First-principles data

| crystal | symmetry | case | method | result |
|---|---|---|---|---|
| C14H24Cl12MnN8Nb6 | Fm-3m | - | r2SCAN+rVV10 | spin splitting between the valence band edges 0.34 eV; conduction band edge splitting ΔE_c between spin channels 0.01 eV |
| ScNbCr4 | F-43m | - | r2SCAN | formation enthalpy 0.20 eV atom⁻¹ |
| Ag2ZnSiS4 | Pc | Fe on Zn's site | r2SCAN with HSE06 band edges | emission FWHM at 300 K for electron capture in charge state +1 0.25 eV |
| NiCoRhO4 | P4122 | - | r2SCAN+U | DOS at the Fermi level 0.38 per eV per atom |
| MgZrPdAl | F-43m | - | PBEsol+DMFT | maximum long-time d-shell magnetic moment in the paramagnetic phase 0.023 μB; maximum instantaneous local moment of a d shell 0.742 μB; quasiparticle mass enhancement factor m*/m_b 1.009 |
| Sr3LaMn4O12 | Im-3m | - | HSE06 | max abs(m) in Mn atomic spheres 2.84 μB |
| lead tetraborate | Pmn21 | - | r2SCAN | electron band mass 0.67 m₀ |
| V2MoO8 | Cmm2 | - | PBEsol+U | direction-averaged hole mass m_h (harmonic mean) 1.867 m₀ |